Simulation summary

Crystal & Symmetry & Theory & Result \\
\hline
MgMnVS4 & Imm2, No. 44 & DFT-r2SCAN & Bader partial charge averaged over Mg sites 1.67 e; Bader partial charge averaged over Mn sites 1.37 e; Bader partial charge averaged over V sites 1.55 e; Bader partial charge averaged over S sites -1.15 e \\
AlPaGeO6 & P-31c, No. 163 & DFT-r2SCAN & Bader partial charge averaged over Al sites 2.59 e; Bader partial charge averaged over Pa sites 3.10 e; Bader partial charge averaged over Ge sites 2.56 e; Bader partial charge averaged over O sites -1.38 e \\